compound, space group, experiment, functional, result
InGdBa3S6, R-3c, -, r2SCAN+rVV10, shear modulus 30.9 GPa; Young's modulus 78.1 GPa; Poisson ratio 0.26; density 4.97 g/cm³; hydrostatic bulk modulus 54.3 GPa; universal anisotropy index 0.19
Al6NiY, P4/mmm, -, r2SCAN, shear modulus 62.8 GPa; Young's modulus 154 GPa; Poisson ratio 0.23; density 3.61 g/cm³; hydrostatic bulk modulus 95.3 GPa; universal anisotropy index 0.14
YSc4Ru5, P4/mmm, -, r2SCAN, shear modulus 53.9 GPa; Young's modulus 144 GPa; Poisson ratio 0.33; density 7.60 g/cm³; hydrostatic bulk modulus 144 GPa; universal anisotropy index 0.58
Zn6PtCa2, P-3m1, -, r2SCAN, shear modulus 19.5 GPa; Young's modulus 53.9 GPa; Poisson ratio 0.38; density 6.89 g/cm³; hydrostatic bulk modulus 74.7 GPa; universal anisotropy index 7.8
WTe2, R3m, "WTe2 (Pmn21): Young's modulus = 149.1 GPa (monolayer), density = 9.43 g/cm³", r2SCAN+rVV10, shear modulus 28.7 GPa; Young's modulus 69.4 GPa; Poisson ratio 0.21; density 9.38 g/cm³; hydrostatic bulk modulus 32.0 GPa; universal anisotropy index 3.0
InCu2F8, C2/m, -, r2SCAN, shear modulus 31.1 GPa; Young's modulus 82.5 GPa; Poisson ratio 0.33; density 4.90 g/cm³; hydrostatic bulk modulus 75.5 GPa; universal anisotropy index 1.7
RhRuLa2B2N2, P-4m2, -, r2SCAN, shear modulus 67.3 GPa; Young's modulus 179 GPa; Poisson ratio 0.33; density 7.86 g/cm³; hydrostatic bulk modulus 175 GPa; universal anisotropy index 0.68
CrTmB4, Pbam, -, r2SCAN, shear modulus 219 GPa; Young's modulus 489 GPa
TiTa2AlC2, P63/mmc, -, r2SCAN, shear modulus 153 GPa; Young's modulus 371 GPa; Poisson ratio 0.21; density 9.88 g/cm³; hydrostatic bulk modulus 216 GPa; universal anisotropy index 0.05
IrPd2Al4, Cmmm, -, r2SCAN, shear modulus 80.6 GPa; Young's modulus 208 GPa; Poisson ratio 0.29; density 7.99 g/cm³; hydrostatic bulk modulus 164 GPa; universal anisotropy index 0.20
Rh3Rb2S4, Fmmm, -, r2SCAN, shear modulus 14.6 GPa; Young's modulus 37.3 GPa; Poisson ratio 0.28; density 4.66 g/cm³; hydrostatic bulk modulus 22.9 GPa; universal anisotropy index 2.8
benjaminite Bi7Ag3S12, -, -, r2SCAN, shear modulus 16.2 GPa; Young's modulus 43.1 GPa; Poisson ratio 0.33; density 6.67 g/cm³; hydrostatic bulk modulus 39.7 GPa; universal anisotropy index 1.8
Ag2Eu, Imma, -, r2SCAN, shear modulus 19.6 GPa; Young's modulus 52.2 GPa; Poisson ratio 0.33; density 8.40 g/cm³; hydrostatic bulk modulus 51.0 GPa; universal anisotropy index 0.28
SnRu4Zr3, R-3m, -, r2SCAN, shear modulus 102 GPa; Young's modulus 263 GPa; Poisson ratio 0.28; density 9.70 g/cm³; hydrostatic bulk modulus 200 GPa; universal anisotropy index 0.10
CuPtTa, Pnma, -, r2SCAN, shear modulus 68 GPa; Young's modulus 185 GPa
AlCuPdLa, R3m, -, r2SCAN, shear modulus 28.6 GPa; Young's modulus 76.8 GPa; Poisson ratio 0.34; density 6.78 g/cm³; hydrostatic bulk modulus 79.7 GPa; universal anisotropy index 0.78